Q: What does DFT-PBEsol give for MnZn3Se4 (space group P-42m, tetragonal)?
A: The magnetic moment per formula unit is 0.00 μB.

Task: estimate the DFT-r2SCAN result for Li6Al2GeO8 (space group P-1, triclinic).
Answer: magnetic moment per formula unit 0.00 μB

Q: What does DFT-r2SCAN give for Ca2Cu9Ti8Ru4O36 (space group Immm, orthorhombic) (remark: the magnetic order is undecided)?
A: The magnetic moment per formula unit is 7.00 μB.

Q: What does DFT-r2SCAN give for Li3AgO2 (space group Iba2)?
A: The magnetic moment per formula unit is 0.00 μB.

Task: estimate the DFT-r2SCAN result for CePt2Si2 (space group P4/nmm).
Answer: magnetic moment per formula unit 0.00 μB

Q: What does vdW-DF-cx give for Cr2(SO4)3 (space group R-3) (remark: in its own antiferromagnetic order)?
A: The magnetic moment per formula unit is 0.00 μB.

Q: What does DFT-r2SCAN give for AcP (space group Fm-3m, cubic)?
A: The magnetic moment per formula unit is 0.00 μB.

Task: estimate the DFT-r2SCAN result for BaO2 (space group P42/mnm, tetragonal).
Answer: magnetic moment per formula unit 0.00 μB

Task: estimate the r2SCAN+rVV10 result for RbK2Tl2Cl5 (space group Immm, orthorhombic).
Answer: magnetic moment per formula unit 0.00 μB

Task: estimate the DFT-r2SCAN result for YbCuPb (space group P63/mmc, hexagonal).
Answer: magnetic moment per formula unit 0.00 μB

Task: estimate the DFT-HSE06 result for SrCo2As2 (space group I4/mmm, tetragonal) (remark: doubtful: it relaxed to a cell whose proportions differ from the given one's by over 8%; other calculations of this phase find no net moment).
Answer: magnetic moment per formula unit 2.05 μB

Q: What does r2SCAN+rVV10 give for BaCu2GeSe4 (space group P3121, trigonal)?
A: The magnetic moment per formula unit is 0.00 μB.